DFT results

| Compound | Symmetry | System | Theory | Surface formation energy [J m-2] |
|---|---|---|---|---|
| SnP3 | R-3m | (01-12) surface, ending in half a plane of Sn over P | DFT-r2SCAN | 0.56 |
| tetragonal perovskite SrHfO3 | - | (110) facet | DFT-r2SCAN | 1.29 |